GGA-PBEsol gives Pt8Ge3Si [Pmm2, orthorhombic] a volume of the unit cell of 182.1 Å³ and a number of atoms in the cell of 12.
HSE gives ScSbCo2O6 [R3] (remark: not the ground state) a volume of the unit cell (hexagonal axes) of 331.6 Å³ and a number of formula units Z of 3.
MACE-MPA-0 (machine-learned potential) predicts that Ba2BO3Br [P321] has a volume of the unit cell of 185.3 Å³ and a number of atoms in the cell of 7.
HSE gives Eu3TiPt4 intermetallic [P4/mmm, tetragonal] a volume of the unit cell (8 atoms) of 170.0 Å³.
GGA-PBEsol gives Co7Pt intermetallic [Fm-3m, cubic] a volume of the unit cell of 358.2 Å³, a number of atoms in the cell of 32 and a volume per atom of 11.19 Å³.
GGA-PBEsol gives Ca3BAsO3 [P63/mmc] a volume of the unit cell (16 atoms) of 266.2 Å³.
PET-MAD-S 1.6 (machine-learned potential) gives calcium lithium phosphide (CaLi4P2) [Cmmm, orthorhombic] a volume of the unit cell (Z = 2) of 256.7 Å³ and a volume per atom of 18.34 Å³.
r²SCAN predicts that V4Co2Ni3Si3 [Amm2] has a volume of the unit cell (24 atoms) of 280.6 Å³ and a volume per atom of 11.69 Å³.
r²SCAN predicts that scandium oxide (Sc2O) [P42/mnm, tetragonal] has a volume of the unit cell of 91.98 Å³ and a number of formula units Z of 2.
GGA-PBEsol predicts that SmLiO2 [R-3m] has a volume of the unit cell (hexagonal axes, Z = 3) of 189.3 Å³.
GGA-PBEsol gives copper monobromide (CuBr) [P63mc, hexagonal] a volume of the unit cell (4 atoms) of 87.30 Å³.
GGA-PBEsol predicts that CuIn3 intermetallic [P21/m, monoclinic] has a volume of the unit cell of 168.7 Å³ and a number of formula units Z of 2.
r²SCAN gives InGa3TiSb5 [R3m] a volume of the unit cell (hexagonal axes, 30 atoms) of 920.0 Å³.
GGA-PBE gives ZrNbN2 [P-6m2] a volume of the unit cell (4 atoms) of 45.47 Å³.
MACE-MPA-0 (machine-learned potential) predicts that tantalum niobium carbide (TaNb3C4) [Cmmm, orthorhombic] has a volume of the unit cell of 181.9 Å³, a number of formula units Z of 2 and a volume per atom of 11.37 Å³.
rev-vdW-DF2 gives Ca2Cu2Ga [Immm] a volume of the unit cell of 204.2 Å³ and a number of formula units Z of 2.
r2SCAN+rVV10 gives RbIBr3 [Pmmn] a volume of the unit cell (10 atoms) of 364.3 Å³ and a volume per atom of 36.43 Å³.
r2SCAN+rVV10 predicts that iron(III) oxyfluoride (FeOF) [Amm2, orthorhombic] has a volume of the unit cell (Z = 2) of 72.30 Å³.
GGA-PBEsol gives indium gallium nitride (InGaN2) [P-6m2, hexagonal] a volume of the unit cell of 52.41 Å³ and a number of atoms in the cell of 4.
r²SCAN predicts that ZnCeSbO [P4/nmm, tetragonal] has a volume of the unit cell (8 atoms) of 167.7 Å³.
EAM (force field) predicts that Ti4W5 [P-3m1] has a volume of the unit cell (9 atoms) of 149.2 Å³.
GGA-PBEsol gives Zn2Sn2As3Sb [P1] a volume of the unit cell of 212.0 Å³, a number of formula units Z of 1 and a volume per atom of 26.50 Å³.
PET-MAD-S 1.6 (machine-learned potential) predicts that Ag2CuAl3 intermetallic [P3m1, trigonal] has a volume of the unit cell of 93.24 Å³, a number of formula units Z of 1 and a volume per atom of 15.54 Å³.
HSE predicts that famatinite (Cu3SbS4) has a volume of the unit cell of 315.2 Å³ and a number of formula units Z of 2.